{"compound": "P", "space_group": "Amm2", "system": "biaxial ε∥ = +1%, (001) plane", "method": "r²SCAN+D3(BJ)", "longest P bond length in the first coordination shell [Å]": 2.330, "perpendicular strain ε⊥ along the (001) normal [%]": -0.601}